Simulation summary

According to r2SCAN meta-GGA, the point defect V_Zr[0] in Na2 Se3 Zr1 (C2/m) (at the Zr-rich extreme) has a ΔM_tot of 0.0 μB.
At the r2SCAN+U level, the point defect V_Cr[0] in Ba1 Cr1 F6 (C2/m) (at the Cr-rich extreme) shows a ΔM_tot of 0.0 μB.
At the r2SCAN meta-GGA level, the point defect V_Si[0] in benitoite-type BaSnSi₃O₉ (at the Si-rich extreme) shows a ΔM_tot of 0.0 μB.
According to r2SCAN meta-GGA, the point defect V_Sn[0] in Ag2 Mg1 S4 Sn1 (P4̄2m) (at the Sn-rich extreme) has a ΔM_tot of 0.0 μB.
At the r2SCAN+U level, the point defect V_O[0] in Mo1 O6 Sn2 (P4₂/mnm) (O-rich chemical potentials, position 8j, (x, y, z) = (0.31, 0.31, 0.33)) shows a ΔM_tot of 0.0 μB.
According to r2SCAN+rVV10, the point defect V_Si[0] in As4 Cd2 Ge1 Si1 (I4̄) (at the Si-rich extreme) (remark: ends as As on Si's site beside a vacancy of As) has a ΔM_tot of 0.0 μB.
At the r2SCAN+rVV10 level, the point defect V_Sn[0] in cadmium tin phosphide chalcopyrite (at the Sn-rich extreme) (remark: ends as P on Sn's site beside a vacancy of P) shows a ΔM_tot of 0.0 μB.
According to r2SCAN+rVV10, a neutral Cd vacancy in MgCd3Te4 (I-42m) (site 4d at 0 0.5 0.25, Cd-rich) has a ΔM_tot of 0.0 μB.
According to r2SCAN+rVV10, the point defect V_Zr[0] in 1T-zirconium diselenide (at the Zr-rich extreme) has a ΔM_tot of 0.0 μB.
According to r2SCAN+U+rVV10, a neutral Br vacancy in Cs3CoBr5 (I4/mcm) (site 16l at 0.15 0.65 0.34, Br-rich) has a ΔM_tot of -1 μB.
According to r2SCAN+U, the point defect V_Fe[0] in ferric titanate (C2/c) (at the Fe-rich extreme) has a ΔM_tot of 2 μB.
At the r2SCAN+rVV10 level, the point defect V_Sn[0] in As3 P1 Sn2 Zn2 (C2) (at the Sn-rich extreme) (remark: ends as As on Sn's site beside a vacancy of As) shows a ΔM_tot of 0.0 μB.